SnGe2Si2 in I-4 by r²SCAN+rVV10 => unit cell volume 470.2 Å³, number of formula units Z 4